First-principles data

vdW-DF-C09 predicts that Ge5SSe3Te (R3m) has a hole mass (harmonic mean over directions) of 0.362 m_e.
DFT (r2SCAN) predicts that CaZrO$_3$ (R-3c) has a hole mass (harmonic mean over directions) of 0.778 m_e.
DFT (LDA) gives C$_3$H$_6$MoN$_2$O$_6$ (P2$_1$/m) (remark: doubtful) a hole mass (harmonic mean over directions) of 6.807 m_e.
MS1 predicts that CaMg$_5$P$_4$ (P-3m1) has a hole mass (harmonic mean over directions) of 0.382 m_e.
optB86b-vdW+U gives C$_4$H$_{12}$CuN$_2$O$_4$ (P2$_1$/c) (remark: doubtful) a hole mass (harmonic mean over directions) of 5.944 m_e.
rVV10 gives C$_6$H$_6$N$_2$O$_2$ (Pna2$_1$) (at 2 gigapascals) (remark: doubtful: two programs disagree under rVV10) a hole mass (harmonic mean over directions) of 4.679 m_e.
DFT (PBEsol) gives Mg$_2$ZnO$_3$ (I4/mmm) (-0.5% isotropic strain within the (100) plane) (remark: doubtful) a hole mass (harmonic mean over directions) of 0.837 m_e.
r2SCAN+D3(BJ) gives C$_{11}$H$_{17}$NSe$_3$ (P1) (remark: doubtful) a hole mass (harmonic mean over directions) of 5.490 m_e.
DFT (PBEsol) predicts that MgZrIrAl (F-43m) has a hole mass (harmonic mean over directions) of 0.618 m_e, a shear modulus (Hill average) of 64.80 GPa, a Young's modulus (Hill average) of 170.0 GPa, an elastic constant C11 of 194.5 GPa and an elastic constant C12 of 128.7 GPa.
GLLB-SC gives ReO3-type WO$_3$ (at 20 gigapascals) (remark: doubtful) a hole mass (harmonic mean over directions) of 3.247 m_e.
DFT (PBEsol) gives Na2LaBiSe3S (Pm) a hole mass (harmonic mean over directions) of 0.476 m_e, a shear modulus (Hill average) of 21.81 GPa, a Young's modulus (Hill average) of 54.85 GPa, a highest zone-centre vibration of the computed cell of 220.0 cm⁻¹, an energy of mixing from Na2LaBiS4 and Na2LaBiSe4 in the P2/m structure of 9.242 meV/atom and a Poisson's ratio (Hill average) of 0.257.
hybrid DFT (HSE06) predicts that SnGa$_4$O$_7$ (Pc) (remark: doubtful) has a hole mass (harmonic mean over directions) of 2.068 m_e.
SCAN predicts that K$_2$PtP$_2$ (Cmcm) (remark: doubtful) has a hole mass (harmonic mean over directions) of 0.407 m_e.
r2SCAN+D3(BJ) gives orpiment (As$_2$S$_3$) a hole mass (harmonic mean over directions) of 1.135 m_e.
DFT (r2SCAN) gives Ba$_2$Sr$_2$SbBiO (Cm) ((2+2) SL) a hole mass (harmonic mean over directions) of 0.310 m_e.
r2SCAN+D3(BJ) gives C$_6$H$_{14}$Fe$_2$N$_4$O$_4$Se$_2$ (P-1) a hole mass (harmonic mean over directions) of 2.345 m_e.
WC gives BeZn$_2$Hg$_2$Te$_5$ (Pm) a hole mass (harmonic mean over directions) of 0.085 m_e.
DFT (r2SCAN) predicts that Cu2CdGeSeS3 (Cm) has a hole mass (harmonic mean over directions) of 0.303 m_e, a median energy of the optical transitions of 4.483 eV and an energy of mixing from Cu2CdGeSe4 and Cu2CdGeS4 in the I-42m structure of 3.773 meV/atom.
TM predicts that Cs$_3$IrH$_6$ (Fm-3m) (remark: doubtful) has a hole mass (harmonic mean over directions) of 9.030 m_e.
HLE17 gives MgHg$_3$SeTe$_3$ (R3m) (remark: doubtful: the gap is so narrow that the bands may be inverted) a hole mass (harmonic mean over directions) of 0.076 m_e.
MGGAC predicts that Ba3CdO4 (Cmmm) (on the lattice of Ba3SrO4) (remark: doubtful) has a hole mass (harmonic mean over directions) of 1.063 m_e.
DFT (LDA) predicts that CsTlZn$_2$P$_2$ (P-3m1) (remark: doubtful: the gap is so narrow that the bands may be inverted) has a hole mass (harmonic mean over directions) of 0.366 m_e.
DFT (PBEsol) gives LiAgAl2Se4 (I-42m) (remark: doubtful) a hole mass (harmonic mean over directions) of 0.860 m_e.
DFT (r2SCAN) predicts that GaAl$_2$As$_3$ (Pmn2$_1$) has a hole mass (harmonic mean over directions) of 0.221 m_e.